DFT results

r2SCAN meta-GGA predicts that LaYIn4 in Imm2 has an electrons per atom (filled shells, La 5d) of 2.3, a band centre from the Fermi level (filled shells, La 5d) of -1.80 eV, an electrons per atom (filled shells, La 4f) of 0.1, a band centre from the Fermi level (filled shells, La 4f) of -1.36 eV, an electrons per atom (filled shells, Y 4d) of 2.0 and a band centre from the Fermi level (filled shells, Y 4d) of -1.64 eV. r2SCAN+rVV10 gives Si0.53B0.47OxNy glass (N/(N+O) = 0.35) (remark: a learned potential made the glass) a density of 2.374 g/cm³, a Young's modulus of 98.220 GPa, a mean coordination of the cations of 3.506, a mean bond length of 1.566 Å and a formation energy of -2.070 eV/atom.